Computed values

Ca2Ni12P7 (P-6, No. 174) by r2SCAN meta-GGA => formation energy -0.72 eV/atom
NbCu2 (Fd-3m) by HSE06 hybrid DFT => calculated band gap 0.00 eV